With r²SCAN+U, we obtain for monoclinic Rb2UI2Br4 (C2/m, monoclinic) a m_e* (DOS) of 3.7 mₑ, an effective density of states for electrons at T = 300 K of 1.8e+20 cm⁻³, a CB1–CB2 separation within the CBM spin channel of 0.05 eV, an opposite-spin CB edge relative to the overall CB minimum of 1.06 eV, a m_h of 7.1 mₑ and a m_h* (DOS) of 5.6 mₑ.

With r²SCAN+rVV10, we obtain for monoclinic cesium silver palladium bromide Cs2Ag2PdBr6 (C2/m, monoclinic) a m_e* (DOS) of 9.1 mₑ, an effective density of states for electrons at T = 300 K of 6.9e+20 cm⁻³, a ΔE to next CB of 2.11 eV, a m_h of 1.5 mₑ, a m_h* (DOS) of 1.7 mₑ and a valence band effective density of states N_v at 300 K of 5.8e+19 cm⁻³.

With DFT (r2SCAN), we obtain for rhombohedral yttrium scandium indium sulfide Y2ScInS6 (R3, rhombohedral) a m_e* (DOS) of 2.7 mₑ, an effective density of states for electrons at T = 300 K of 1.1e+20 cm⁻³, a ΔE to next CB of 0.81 eV, a m_h of 1.4 mₑ, a m_h* (DOS) of 1.5 mₑ and a valence band effective density of states N_v at 300 K of 4.6e+19 cm⁻³.

With DFT (r2SCAN), we obtain for orthorhombic copper chromium tin sulfide CuCrSnS4 (Imma, orthorhombic) a m_e* (DOS) of 0.61 mₑ, an effective density of states for electrons at T = 300 K of 1.2e+19 cm⁻³, a CB1–CB2 separation within the CBM spin channel of 0.13 eV, a m_h of 1.3 mₑ, a m_h* (DOS) of 1.8 mₑ and a valence band effective density of states N_v at 300 K of 5.8e+19 cm⁻³.